DFT results

| Compound | Symmetry | Method | Result |
|---|---|---|---|
| Ta3Ge4Si2 | C222 | rev-vdW-DF2 | cell volume 286.7 Å³; number of atoms in the cell 18 |
| BaTiF₆ | Cmme, no. 67 | SCAN+rVV10 | unit-cell volume 432.7 Å³; number of formula units Z 4 |
| ZnHF | Pmn2₁, no. 31 | CHGNet 0.3.0 (machine-learned potential) | unit cell volume (Z = 2) 63.06 Å³ |
| CsNbI₆ | R3̄m, no. 166 | r²SCAN+D3(BJ) | unit-cell volume (hexagonal axes) 1149 Å³; number of formula units Z 3 |